Simulation summary

crystal	symmetry	case	theory	result
Bi3CaO7	Pnma	-	r2SCAN	mass per unit volume 7.60 g cm⁻³; ΔE vs. competing phases 112 meV/atom; cohesive energy of the solid 4.04 eV atom⁻¹; N(EF) 0.26 per eV per atom
CrKP2S7	C2	(10-1) facet, terminated by S over S, P, S, KCrS3, S and P, from the bulk band edges	r2SCAN	surface ionization energy 6.06 eV